| formula | space group | theory | remark | result | experiment |
|---|---|---|---|---|---|
| C14H26Mo2N3NaO17 | #1 | r²SCAN+U+rVV10 | - | convex hull distance ΔE_hull 161 meV atom⁻¹; theoretical density 2.14 g/cc | - |
| Cs2K4Cu2O5 | C2 | r²SCAN+U | - | convex hull distance ΔE_hull 24 meV atom⁻¹; theoretical density 3.90 g/cc | - |
| BiMg3Sb | #156 | r²SCAN+rVV10 | - | convex hull distance ΔE_hull 6 meV atom⁻¹; E_coh 2.55 eV atom⁻¹; theoretical density 5.02 g/cc; formation energy with SOC -0.382 eV atom⁻¹ | - |
| CH7NO | #61 | r²SCAN+rVV10 | - | convex hull distance ΔE_hull 82 meV atom⁻¹; E_coh 3.63 eV atom⁻¹; theoretical density 1.10 g/cc | - |
| AgCeSSe2Sr | #63 | r²SCAN+rVV10 | - | convex hull distance ΔE_hull 13 meV atom⁻¹; E_coh 4.79 eV atom⁻¹; theoretical density 5.68 g/cc | - |
| BGaLi2O4 | #82 | DFT-r2SCAN | - | convex hull distance ΔE_hull 31 meV atom⁻¹; E_coh 5.30 eV atom⁻¹; theoretical density 3.70 g/cc | - |
| PbBiO2At | I4mm | DFT-r2SCAN | - | convex hull distance ΔE_hull 0.0 meV atom⁻¹; theoretical density 9.32 g/cc; formation energy with SOC -0.955 eV atom⁻¹ | - |
| Cu3O8P2 | #164 | DFT-r2SCAN | - | convex hull distance ΔE_hull 128 meV atom⁻¹; E_coh 4.71 eV atom⁻¹; theoretical density 3.60 g/cc | - |
| AtBaBiSr | #160 | r²SCAN+rVV10 | - | convex hull distance ΔE_hull 7 meV atom⁻¹; theoretical density 6.00 g/cc; formation energy with SOC -1.364 eV atom⁻¹ | - |
| Li2In2GeS6 | Cc | DFT-r2SCAN | - | convex hull distance ΔE_hull 6 meV atom⁻¹; E_coh 3.62 eV atom⁻¹; theoretical density 3.34 g/cc | density 3.444 g/cm³ (monoclinic, calculated from X-ray cell) |
| AgBr6Li2Y | #5 | r²SCAN+rVV10 | - | convex hull distance ΔE_hull 12 meV atom⁻¹; E_coh 3.59 eV atom⁻¹; theoretical density 4.32 g/cc | - |
| Br9Cs3Li2Np | #164 | r²SCAN+rVV10 | - | convex hull distance ΔE_hull 17 meV atom⁻¹; E_coh 3.47 eV atom⁻¹; theoretical density 4.56 g/cc; formation energy with SOC -1.881 eV atom⁻¹ | - |
| OSSrZn | #186 | DFT-r2SCAN | - | convex hull distance ΔE_hull 0.0 meV atom⁻¹; E_coh 4.32 eV atom⁻¹; theoretical density 4.35 g/cc | - |
| Co2S3 | R-3c | DFT-r2SCAN | - | convex hull distance ΔE_hull 23 meV atom⁻¹; E_coh 4.16 eV atom⁻¹; theoretical density 5.10 g/cc | Co2S3 (cubic): density 4.8 g/cm³ (298 K) |
| Br8CeHg2K | #2 | r²SCAN+rVV10 | - | convex hull distance ΔE_hull 77 meV atom⁻¹; E_coh 2.82 eV atom⁻¹; theoretical density 4.90 g/cc; formation energy with SOC -1.262 eV atom⁻¹ | - |
| C8H10N4NiO6 | #14 | r²SCAN+rVV10 | - | convex hull distance ΔE_hull 164 meV atom⁻¹; E_coh 4.87 eV atom⁻¹; theoretical density 2.08 g/cc | - |
| TlSrMnBr6 | P-3 | r²SCAN+U+rVV10 | - | convex hull distance ΔE_hull 85 meV atom⁻¹; theoretical density 4.65 g/cc; formation energy with SOC -1.367 eV atom⁻¹ | - |
| C20H22N8Pd | #2 | r²SCAN+rVV10 | - | convex hull distance ΔE_hull 176 meV atom⁻¹; E_coh 4.91 eV atom⁻¹; theoretical density 1.74 g/cc | - |
| LiRb3Se8U3 | #166 | r²SCAN+rVV10 | - | convex hull distance ΔE_hull 34 meV atom⁻¹; E_coh 4.45 eV atom⁻¹; theoretical density 5.57 g/cc; formation energy with SOC -1.540 eV atom⁻¹ | - |
| GdScCCl2 | P3m1 | r²SCAN+rVV10 | - | convex hull distance ΔE_hull 46 meV atom⁻¹; E_coh 5.55 eV atom⁻¹; theoretical density 4.69 g/cc | - |
| F6K2Ti | #225 | DFT-r2SCAN | - | convex hull distance ΔE_hull 30 meV atom⁻¹; E_coh 4.80 eV atom⁻¹; theoretical density 2.84 g/cc | F6K2Ti (trigonal, P-3m1): density 3.012 g/cm³ (288 K) |
| BaCoHo2O5 | #62 | r²SCAN+U | 4f levels left out | convex hull distance ΔE_hull 0.0 meV atom⁻¹; theoretical density 8.23 g/cc; total magnetization excluding 4f moments 0.00 μB per formula unit | - |
| ZnGaAlSe4 | I-4 | DFT-r2SCAN | - | convex hull distance ΔE_hull 1 meV atom⁻¹; E_coh 3.45 eV atom⁻¹; theoretical density 4.68 g/cc | - |
| Sr11LaFe6Mo6O36 | P1 | r²SCAN+U | - | convex hull distance ΔE_hull 5 meV atom⁻¹; theoretical density 5.78 g/cc | - |